According to optB86b-vdW, cerium cobalt boride (CeCo3B2) [P6/mmm, no. 191] has a cell volume of 65.46 Å³ and a number of formula units Z of 1.
At the DFT (r2SCAN) level, cesium uranium osmium oxide (Cs2U3OsO12) [R-3m, no. 166] shows a unit cell volume (hexagonal axes, Z = 3) of 981.2 Å³.
According to PET-MAD-S 1.6 (machine-learned potential), thallium copper titanium nitride (TlCuTiN2) [P-4m2, no. 115] has a cell volume of 82.25 Å³ and a number of formula units Z of 1.
According to PET-OMat-S (machine-learned potential), L21 TiFe2Ga has a unit cell volume of 198.1 Å³, a number of atoms in the cell of 16 and a volume per atom of 12.38 Å³.
At the DFT-PBEsol level, SnSiO4 [Pmn21, no. 31] shows a unit cell volume of 119.5 Å³ and a number of formula units Z of 2.
According to MACE-MPA-0 (machine-learned potential), Cu2Co2Cl6IBr [P1, no. 1] has a cell volume V of 368.9 Å³ and a number of formula units Z of 1.
At the DFT-PBEsol level, hafnium molybdenum silicide (Hf5MoSi4) [P4/m, no. 83] shows a unit cell volume of 169.1 Å³ and a number of atoms in the cell of 10.
At the MACE-MPA-0 (machine-learned potential) level, ordered Sc3Hf0.5Zr0.5O6 [Pm, no. 6] shows a unit cell volume (20 atoms) of 224.4 Å³ and a volume per atom of 11.22 Å³.
According to DFT (r2SCAN), In2Al5P4As3 [R3m, no. 160] has a unit cell volume (hexagonal axes, Z = 3) of 962.3 Å³.
According to DFT-PBEsol, Eu2InBi5 intermetallic [I4/mmm, no. 139] (remark: not the ground state) has a volume of the unit cell (Z = 2) of 466.2 Å³ and a volume per atom of 29.14 Å³.
At the vdW-DF-cx level, 2-manganese tetraphosphide shows a unit cell volume of 143.5 Å³ and a number of formula units Z of 2.
According to DFT (r2SCAN), Hf2CN [Pmm2, no. 25] has a unit cell volume of 191.3 Å³ and a number of atoms in the cell of 16.